Simulation summary

Compound  Symmetry  Method  Remark  Total magnetic moment per formula unit [μB]
La2Sr3Ge3  P63/mcm, #193  r2SCAN  -  0.00
Ba3RhN3  Cmcm  PBEsol  -  0.00
FeB-type titanium monoboride  -  LAK  -  0.00
ReMoS4  P-6m2, #187  rev-vdW-DF2  -  0.39
Zn2BaN2  I41/amd, #141  r2SCANh  -  0.00
ReLiCl6  C2/m, #12  LDA  other calculations of this phase find no net moment  2.0
Al6NiIrCo4  P4mm, #99  PBEsol  another spin order may be lower  0.54
AuBa2H2  I4/mmm, #139  r2SCAN  -  0.00
V3Ga2Na3O12  C2/c, #15  r2SCAN+U  -  0.00
AlAuLa  I41md, #109  PBE  -  0.00
Co3Li2  P4/nmm, #129  r2SCAN  the magnetic order is undecided  5.58
NbO2Cl  Ama2  optB86b-vdW  -  0.00
ZnMgO2  Pmc21, #26  r2SCAN+rVV10  -  0.00
RuYCaSrO6  Pc, #7  r2SCAN  -  0.00
BiPd5Se2  I4/mmm, #139  r2SCAN  -  0.00
ilmenite-type cobalt titanate  -  r2SCAN+D3  in its own antiferromagnetic order  0.00